Task: estimate the HSE06 result for Si_Al in orthorhombic Al₂MgS₄ (space group Pnma) (site 4c at 0.41 0.25 0.91).
Answer: charge-state transition level (-/+) referenced to the VBM 3.19 eV and charge-state transition level (-/+) under the CBM 0.87 eV

Q: What does SevenNet-0 (machine-learned potential) give for cubic F₆MnRb₂V (space group Fm-3m)?
A: The volume per atom is 16 Å3/atom.

Q: What does r²SCAN+rVV10 give for monoclinic Ba₄ClPSe₂ (space group P2/m)?
A: The formation energy relative to the convex hull is 25 meV/atom, the cohesive energy (E_coh) is 4.57 eV atom⁻¹ and the D_calc is 4.55 g/cc.

Q: What does r²SCAN give for orthorhombic Co₃Y₂ (space group Immm)?
A: The Y 4d projected DOS at the Fermi level (states/eV per Y atom) is 0.42 and the Co 3d projected DOS at the Fermi level (states/eV per Co atom) is 0.44.